| Compound | Space group | Functional | Result |
|---|---|---|---|
| NaSH | Pbcm | LDA | conventional cell volume 184.1 Å³; number of atoms in the cell 12 |
| VRuHfN$_{3}$ | I4mm | GGA-PBEsol | unit cell volume 120.9 Å³; number of atoms in the cell 12 |
| LiCa$_{2}$SrBa | P4/mmm | rMS-RPBEl | unit cell volume 254.2 Å³; number of atoms in the cell 5 |
| CdPSe3 | R-3 | rev-vdW-DF2 | unit cell volume (hexagonal axes, 30 atoms) 748.6 Å³ |
| Y$_{3}$MgO | Pm$\bar{3}$m | GGA-PBEsol | conventional cell volume (Z = 1) 109.1 Å³ |
| NaKFrSb | P$\bar{3}$m1 | B1WC | unit-cell volume (Z = 2) 333.4 Å³ |
| SnTi$_{2}$Sr$_{2}$BaO$_{9}$ | P3m1 | rigid-ion Morse (force field) | unit cell volume 191.2 Å³; number of formula units Z 1 |
| Ni$_{2}$MgO$_{3}$ | I4/mmm | r²SCAN | conventional cell volume (12 atoms) 109.1 Å³ |